| formula | symmetry | case | method | work function Φ [eV] |
|---|---|---|---|---|
| SrNiSi3 | I4mm | (001) surface, ending in Ni over 2 Si | r²SCAN | 4.65 |
| Sr2As | I4/mmm | (001) surface, ending in half a plane of Sr over As | r²SCAN+rVV10 | 2.80 |